DFT results

We ran DFT-r2SCAN on Ni3Pd2Pt3 (C2/m) and found that its ΔEf is -0.1 eV per atom.
When antisite Te on the Ge sublattice in GeTe4Y4 (C2/m) is calculated with DFT-HSE06 (remark: further charges may be stable), the E(+2/+1) - E_VBM is 0.14 eV, the E_CBM - E(+2/+1) is 0.03 eV, the E(+1/0) - E_VBM is 0.17 eV and the E_CBM - E(+1/0) is 0.00 eV.
We ran PET-OMat-S (machine-learned potential) on PRhTi (F-43m) and found that its arithmetic mean of the Voigt and Reuss shear moduli is 53.01 GPa, its Hill-averaged Young's modulus is 143.9 GPa, its second-order elastic constant C11 is 209.2 GPa, its second-order elastic constant C12 is 148.2 GPa, its second-order elastic constant C44 is 76.73 GPa and its Poisson's ratio νH in the Hill approximation is 0.358.
When AgAsO3 (R-3) is calculated with r2SCAN + SOC (remark: The undoped crystal's own electrons and holes change the coefficient by 10 μV/K or more up to 10¹⁹ per cm³ at 900 K, and the second set's often at heavier doping and lower temperature too. Those values hang on the gap, and on giving electrons and holes the same relaxation time. r2SCAN usually makes a gap too narrow. HSE06 gives these bands a gap of 2.17 eV), the undoped Seebeck coefficient at 600 K in the density-of-states scattering model is -773 uV/K and the undoped Seebeck coefficient at 900 K in the density-of-states scattering model is -501 uV/K.